First-principles data

When monoclinic InAlGa6P8 [No. 6] is calculated with CHGNet 0.3.0+D3(BJ) (machine-learned potential), the volume of the conventional unit cell (16 atoms) is 330.5 Å³. We ran r2SCAN on rhombohedral Be2Ni3Sb2 [No. 166] and found that its unit cell volume (hexagonal axes) is 311.4 Å³ and its number of atoms in the cell is 21. We ran r2SCAN+rVV10 on tetragonal CuNaTe [No. 129] and found that its cell volume is 132.4 Å³ and its number of atoms in the cell is 6. When monoclinic Tl2Li2STe3 [No. 5] is calculated with MACE-MPA-0 (machine-learned potential), the unit-cell volume is 505.3 Å³ and the number of formula units Z is 2. When rhombohedral NbSeBr [No. 160] is calculated with r2SCAN, the conventional cell volume (hexagonal axes) is 872.3 Å³, the number of formula units Z is 12 and the volume per atom is 24.23 Å³. When rhombohedral In5Cs9Si7O26 [No. 146] is calculated with r2SCANh, the unit-cell volume (hexagonal axes, Z = 3) is 2469 Å³. When monoclinic ZnAg2SiSe4 [No. 7] is calculated with r2SCAN, the unit cell volume is 387.0 Å³, the number of formula units Z is 2 and the volume per atom is 24.19 Å³. We ran SOGGA on tetragonal ScLuTe [No. 129] and found that its conventional cell volume (6 atoms) is 137.5 Å³. When hexagonal IrNaS2 [No. 194] is calculated with vdW-DF-cx, the unit cell volume (8 atoms) is 144.7 Å³. We ran PBEsol on NiAlGe [F-43m] and found that its volume of the unit cell is 174.2 Å³ and its number of atoms in the cell is 12. When iridium is calculated with PBE, the unit cell volume (4 atoms) is 57.65 Å³. When rhombohedral CrAl6O12 [No. 148] is calculated with r2SCAN+rVV10, the cell volume V (hexagonal axes) is 494.8 Å³, the number of formula units Z is 3 and the volume per atom is 8.680 Å³.